Al1 Ga1 Ge2 O8 Sr1 (space group P3, no. 143) by SevenNet-l3i5 (machine-learned potential) -> volume 15.4 Å³/atom
Ge1 Ti3 (100) surface (space group I-4, no. 82), Ti-terminated, with Ge and Ti beneath by r²SCAN -> moment within spheres of topmost atoms (Ti) 0.97 μB
orthorhombic Y2W3O12, Cl substituting for O, 8d site (0.16, 0.14, 0.21) by r2SCAN with HSE06 band edges -> unpaired electrons (charge +1) 0.00, unpaired electrons (charge 0) 1, unpaired electrons (charge -1) 0.00
AgCu5 (space group P-62m) by PBEsol+D3(BJ) -> volume 11.8 Å³/atom
TaNb4Ru5 (space group P4/m) by HSE06 -> calculated band gap 0.00 eV
Pm-3m KZnF3(100) on Pm-3m BaSnO3(100) by r2SCAN+rVV10 -> work of separation 2.18 J/m², shortest distance across 1.93 Å, interface dipole 1.68 eV
Co1 Fe3 Ni1 Pd1 (space group Pm, no. 6) by r²SCAN -> density of states within about 0.4 eV of the Fermi level 0.728 states/eV per atom, spin polarisation near the Fermi level -65.52 %, largest spin moment on one atom 2.985 μB
Ba1 O7 Te2 Zn1 (space group Ama2, no. 40) by HSE06 -> calculated smallest direct gap 3.746 eV
Ag3 Se4 Te2 (space group C2/m, no. 12) by r2SCAN+rVV10 -> absorption of a small sphere in water (400 to 700 nm) 26 μm²/μm³, absorption of a small sphere in water (700 to 1350 nm) 6.4 μm²/μm³
N2 Sn1 Zn1 (space group Pmc21, no. 26) by HSE06 with spin-orbit coupling where it matters, at 300 K -> density-of-states mass of the electrons in HSE06 0.12 mₑ
Mn1 Ti1 V1 (space group Amm2, no. 38) by r²SCAN -> formation energy -0.09 eV/atom
Mg2Pb2P3As (space group C2) by HSE06 -> calculated band gap 0.92 eV
Au2 Ca1 Zn3 (space group P6/mmm, no. 191) by r²SCAN -> states at Fermi level with spin-orbit coupling 0.37 per eV per atom
Al2 Ga1 Mg1 Zn1 (space group I4mm, no. 107) by r²SCAN -> density of states within about 0.2 eV of the Fermi level 0.215 states/eV per atom, Drude plasma energy (mean over directions) 6.717 eV, Drude plasma energy (in the basal plane) 7.586 eV, Drude plasma energy (along c) 4.503 eV, resistivity times mean free path, ρλ (mean over directions) 13.42 10⁻¹⁶ Ω m², resistivity times mean free path, ρλ (in the basal plane) 10.62 10⁻¹⁶ Ω m²
Ag1 La1 Sr1 Te3 (010) surface (space group Cmcm, no. 63), Sr-terminated, with 2 Te beneath by r2SCAN+rVV10 -> filled surface states above valence top 0.15 eV, tensile surface stress averaged over directions -0.5 N/m
a-Al2HfO5, interstitial Cu, site average by HSE06 (remark: this method failed its lab check; a learned potential made the glass; the carrier often lies away from the defect) -> transition level above valence band (+3/+2) 0.19 eV, transition level below conduction band (+3/+2) 5.54 eV, transition level above valence band (+1/0) 4.94 eV, transition level below conduction band (+1/0) 0.79 eV, transition level above valence band (0/-1) 4.53 eV, transition level below conduction band (0/-1) 1.20 eV
Cd1 Ga1 P1 S1 (space group R3m, no. 160), vacancy on the P sublattice by DD-RSH-CAM (remark: further charges may be stable) -> transition level above valence band (+3/+1) 0.78 eV, transition level below conduction band (+3/+1) 1.60 eV, transition level above valence band (+1/0) 1.51 eV, transition level below conduction band (+1/0) 0.86 eV, transition level above valence band (0/-1) 1.70 eV, transition level below conduction band (0/-1) 0.67 eV
Ba1 F7 Mg1 W1 (space group P21/c, no. 14) by r2SCAN+U -> quadrupole coupling size (Mg) 5.05 MHz, highest NQR line (Mg) 1.48 MHz, field gradient Vzz (W) 4.89 ×10²¹ V/m², field gradient's asymmetry (W) 0.76
ordered Cd0.8Zn0.2S0.4Te0.6 (space group R3m, no. 160) by r2SCAN+rVV10 -> formation energy -0.61 eV/atom
Cl6 U1 Y1 (space group R-3, no. 148) by r2SCAN+U -> electron density of states mass 5.7 m_e, effective density of conduction states at 300 K 3.4e+20 per cm³, distance to the next conduction band of its spin 0.06 eV, distance to the conduction bottom of the other spin 0.21 eV, hole density of states mass 33 m_e, effective density of valence states at 300 K 4.7e+21 per cm³
Br5 Pa1 Zr1 (space group P21/m, no. 11) by r2SCAN+rVV10 -> site moments (Pa) 1.44 μB, site moments (Zr) -0.07 μB
Ca2Sc3Sn4 (space group P21/c) by r²SCAN -> field gradient Vzz (Ca) 0.90 ×10²¹ V/m², field gradient's asymmetry (Ca) 0.98, quadrupole coupling size (Ca) 0.886 MHz, highest NQR line (Ca) 0.170 MHz
Ag1 F4 Sb1 (space group P4/mmm, no. 123) by r²SCAN -> onset of strong absorption (10 per μm) 4.377 eV, reflectance at 589 nm 9.977 %, refractive index at 589 nm 1.923, extinction coefficient at 589 nm 0.000, refractive index at 193 nm 1.395, extinction coefficient at 193 nm 1.050
Li2 O4 Rb2 Si1 (space group P-1, no. 2) by r²SCAN -> electron Frohlich coupling 3.50, electron polaron binding 150 meV, electron polaron mass 1.0 m_e, hole Frohlich coupling 12.3, mean longitudinal polar phonon 41 meV
Br8 Hg2 In1 K1 (space group P-1, no. 2) by r2SCAN+rVV10 -> energy above hull 35 meV/atom, cohesive energy 2.32 eV/atom, density 5.11 g/cm³, formation energy with spin-orbit coupling -0.906 eV/atom
N2 O1 Ta1 Y1 (space group C2/m, no. 12) by PBEsol -> density 8.585 g/cm³, mean distance to the nearest neighbour 2.090 Å, lattice constant a 7.712 Å, lattice constant b 7.804 Å, lattice constant c 5.568 Å, β of the conventional cell 133.6 °
Ag1 Au4 Rb1 (space group Cmmm, no. 65) by phonons alone in r2SCAN, at 300 K -> mean free path of electrons at 300 K in r2SCAN 14.5 nm
zinc-blende CdTe (space group F-43m) by vdW-DF3-opt2 -> formation energy -0.37 eV/atom [measured: formation enthalpy = -22.1 kcal/mol (zincblende)]
Mg1 Sc2 Si2 (space group P4/mbm, no. 127) by r²SCAN -> interband ε2 (0.5 eV) 30, interband ε2 (0.75 eV) 25, interband ε2 (1 eV) 24, interband ε2 (1.25 eV) 22, interband ε2 (1.5 eV) 17, interband ε2 (2 eV) 23
In2 O7 Ti2 (space group C2/m, no. 12), holes by r2SCAN + SOC -> highest power factor over relaxation time (300 K) 33 ×10¹⁰ W/(m K² s), highest power factor over relaxation time (600 K) 43 ×10¹⁰ W/(m K² s), highest power factor over relaxation time (900 K) 44 ×10¹⁰ W/(m K² s)
Al3 B2 Ru4 (space group P4/mmm, no. 123) by WC -> density of states within about 0.4 eV of the Fermi level 0.288 states/eV per atom
Mn1 O8 Sb1 V2 (space group Cmmm, no. 65) by r2SCAN+U -> effective density of valence states at 300 K 6e+19 per cm³, distance to the next valence band of its spin 0.57 eV, distance to the valence top of the other spin 1.07 eV